Calculations on PdNi₃Cr₃ (Cm) with r²SCAN yield a magnetic moment per atom of 0.00 μB per atom.
Calculations on WLaBO₆ (P2₁) with r2SCAN shifted to the HSE06 gap yield a direct optical absorption onset E_onset at 1 μm⁻¹ of 5.81 eV, a calculated energy difference ΔE (absorption onset minus band gap) of 0.32 eV, a direct optical absorption onset E_onset at 10 μm⁻¹ of 6.17 eV, a direct-transition absorption coefficient α(589 nm) of 0.00 per μm and a theoretical maximum power conversion efficiency of a 0.5 μm thick solar cell from direct absorption of 0.0 %.
Calculations on CaTi2O4-type ferroferric oxide with r2SCAN+U yield an average phonon frequency of the Fe atoms of 219 cm^-1 and an average phonon frequency of the O atoms of 413 cm^-1.
With r²SCAN, we obtain for the (11-22) surface of Cs2Pb2(CO3)TeF2 (P-6m2) (remark: about 0.7 eV less on a face of like energy) a surface semilocal ionization energy of 3.93 eV and a surface semi-local DFT electron affinity (EA) of 2.25 eV.
With r2SCAN with HSE06 band edges, we obtain for a S vacancy in SnInCo₃S₂ (R-3m) (Δμ at the growth limit of lowest defect ΔHf) a formation energy with the Fermi level at midgap of 1.89 eV.
With r²SCAN, we obtain for RhPrO₃ (Pnma) a F_vib including zero-point energy at 50 K of 61 meV/atom, a F_vib including zero-point energy at 100 K of 59 meV/atom, a F_vib including zero-point energy at 200 K of 50 meV/atom, a F_vib including zero-point energy at 298 K of 32 meV/atom, a F_vib including zero-point energy at 600 K of -59 meV/atom and a F_vib including zero-point energy at 1000 K of -235 meV/atom.
With r2SCAN+D3(BJ), we obtain for ordered Zr₀.₂Ti₀.₈Te₂ (P-3m1) a formation energy from the elements of -0.87 eV/atom.
Calculations on Y₈NTe₄Se₃ (R-3m) with r2SCAN+rVV10 yield a color coordinate L* of 64, an a* of 5, a b* value of 15 and a CIELAB chroma C* of 15.